First-principles data

With DFT-PBEsol, we obtain for BaSr3H4N4 (space group Imm2) an electron effective mass m* of 0.31 mₑ. Calculations on BiSbO4 (space group I4_1/a) with DFT (r2SCAN) yield an electron effective mass m* of 0.72 mₑ. With DFT (r2SCAN), we obtain for RbTlAu2I4 (space group I222) (remark: doubtful) an electron effective mass m* of 1.08 mₑ. With optB86b-vdW, we obtain for Ar (space group Fm-3m) (at 4.5 GPa) an electron effective mass m* of 0.47 mₑ. Measurements on Ar (solid, Fm-3m) at ambient pressure find an electron mass of 0.45 m_e (from Wannier series of CH3I impurity, impurity exciton spectra). Calculations on a two-dimensional structure of CaMgSbI (space group R-3m) (2 layers) with PBEsol+D3 yield an electron effective mass m* of 0.24 mₑ. Calculations on Sn3ZnO4 (space group Amm2) with DFT (r2SCAN) yield an electron effective mass m* of 0.35 mₑ. With r2SCAN+rVV10, we obtain for Cs3Rb2KI6 (space group C2/m) an electron effective mass m* of 0.35 mₑ. Calculations on CaPb2Te3 (space group Immm) with DFT (r2SCAN) yield an electron effective mass m* of 0.17 mₑ.